Simulation summary

With r²SCAN+rVV10, we obtain for black elemental phosphorus a volume-specific absorption cross-section σ_abs/V of a small sphere in H₂O (400–700 nm) of 4.0 μm²/μm³ and a volume-specific absorption cross-section σ_abs/V of a small sphere in H₂O (700–1350 nm) of 0.71 μm²/μm³.
With DFT-r2SCAN, we obtain for YZrP (I4/mmm) a volume-specific absorption cross-section σ_abs/V of a small sphere in H₂O (400–700 nm) of 18 μm²/μm³ and a volume-specific absorption cross-section σ_abs/V of a small sphere in H₂O (700–1350 nm) of 6.7 μm²/μm³.
With DFT-r2SCAN, we obtain for Pt4TiHf3 (#6) a volume-specific absorption cross-section σ_abs/V of a small sphere in H₂O (400–700 nm) of 14 μm²/μm³ and a volume-specific absorption cross-section σ_abs/V of a small sphere in H₂O (700–1350 nm) of 5.1 μm²/μm³.
With DFT-r2SCAN, we obtain for Ga2PtNiSr (#129) a volume-specific absorption cross-section σ_abs/V of a small sphere in H₂O (400–700 nm) of 26 μm²/μm³ and a volume-specific absorption cross-section σ_abs/V of a small sphere in H₂O (700–1350 nm) of 4.9 μm²/μm³.
With DFT-r2SCAN, we obtain for Ga2InPtLa (#129) a volume-specific absorption cross-section σ_abs/V of a small sphere in H₂O (400–700 nm) of 15 μm²/μm³ and a volume-specific absorption cross-section σ_abs/V of a small sphere in H₂O (700–1350 nm) of 5.0 μm²/μm³.
Calculations on RuMo3V4 (#47) with DFT-r2SCAN yield a volume-specific absorption cross-section σ_abs/V of a small sphere in H₂O (400–700 nm) of 9.3 μm²/μm³ and a volume-specific absorption cross-section σ_abs/V of a small sphere in H₂O (700–1350 nm) of 3.5 μm²/μm³.
Calculations on In (indium metal) (#229) with DFT-r2SCAN yield a volume-specific absorption cross-section σ_abs/V of a small sphere in H₂O (400–700 nm) of 2.8 μm²/μm³ and a volume-specific absorption cross-section σ_abs/V of a small sphere in H₂O (700–1350 nm) of 0.91 μm²/μm³.
With DFT-r2SCAN, we obtain for GaAu4Ca5 (#123) a volume-specific absorption cross-section σ_abs/V of a small sphere in H₂O (400–700 nm) of 40 μm²/μm³ and a volume-specific absorption cross-section σ_abs/V of a small sphere in H₂O (700–1350 nm) of 3.8 μm²/μm³.
Calculations on V4Cu3YO12 (#12) with r²SCAN+U yield a volume-specific absorption cross-section σ_abs/V of a small sphere in H₂O (400–700 nm) of 10 μm²/μm³ and a volume-specific absorption cross-section σ_abs/V of a small sphere in H₂O (700–1350 nm) of 7.5 μm²/μm³.
With DFT-r2SCAN, we obtain for PdInGa (Pnma) a volume-specific absorption cross-section σ_abs/V of a small sphere in H₂O (400–700 nm) of 14 μm²/μm³ and a volume-specific absorption cross-section σ_abs/V of a small sphere in H₂O (700–1350 nm) of 3.5 μm²/μm³.
Calculations on ZnY6S5 (#12) with DFT-r2SCAN yield a volume-specific absorption cross-section σ_abs/V of a small sphere in H₂O (400–700 nm) of 35 μm²/μm³ and a volume-specific absorption cross-section σ_abs/V of a small sphere in H₂O (700–1350 nm) of 7.9 μm²/μm³.
With r²SCAN+rVV10, we obtain for Mn3LiS4F2 (#164) a volume-specific absorption cross-section σ_abs/V of a small sphere in H₂O (400–700 nm) of 14 μm²/μm³ and a volume-specific absorption cross-section σ_abs/V of a small sphere in H₂O (700–1350 nm) of 6.2 μm²/μm³.